{"formula": "BaFeTeO₆", "sg": "No. 149", "xc": "r2SCAN+U", "effective mass of conduction electrons within the a–b plane [m_0]": 1.6, "conduction-band effective mass along c [m_0]": 5.0}
{"formula": "rhombohedral aluminum fluoride (011̄2) grown on rhombohedral gallium oxide (101̄1), coincidence cell 2", "xc": "r2SCAN+rVV10", "W_sep [J m⁻²]": 1.46, "minimum distance across the interface d_min [angstrom]": 1.87, "interfacial dipole energy [eV]": 2.18}
{"formula": "Pnma Ca2Sn(100) on P63mc GaN(10-10)", "xc": "r2SCAN+rVV10 with HSE06 band edges", "ΔEv (Ca₂Sn relative to GaN) [eV]": 2.41, "ΔEc (Ca₂Sn relative to GaN) [eV]": -0.41}
{"formula": "Rh₃Ni₅", "sg": "No. 119", "xc": "DFT (PBEsol)", "volume per atom [Å³/atom]": 11.7}